Calculated properties

compound	symmetry	method	remark	result
IrCo	P6_3/mmc	PBE	not the ground state; doubtful	net magnetic moment 1.71 μB per formula unit
Ti2Co2NiCuZnIn	P4/nmm	r2SCAN	the magnetic order is undecided	total spin moment per formula unit 0.00 μB
Ba3InN	Pm-3m	r2SCAN	-	total spin moment 0.00 μB per formula unit
FrV2Cl8	C2/m	r2SCAN+U+rVV10	-	net moment 3.00 μB/formula unit
Ru4FeGa5	P4/mmm	HSEsol	another spin order may be lower	magnetic moment 2.83 μB per formula unit
Ta3WMo2N2	P4mm	PBE	-	total spin moment 0.00 μB/formula unit
Mg2Mn3O8	C2/m	r2SCAN+U	-	magnetic moment 0.00 μB per formula unit
NaLi23Nb8O32	Cm	HSE06	-	net magnetic moment 0.00 μB per formula unit
Y2O(O2)2	P1	r2SCAN+rVV10	-	net moment per formula unit 0.00 μB
calcium chlorite	Ccce	r2SCAN	-	total spin moment 0.00 μB/formula unit
Rb2KU2O7	Cmcm	r2SCAN+U	-	total magnetic moment 1.00 μB/formula unit
Cr3Si-type trimolybdenum silicide	-	r2SCAN+rVV10	-	magnetic moment 0.00 μB/formula unit